Computed values

RuRhGa2 [Fm-3m]; vdW-DF-C09; conventional cell volume 217.4 Å³; number of atoms in the cell 16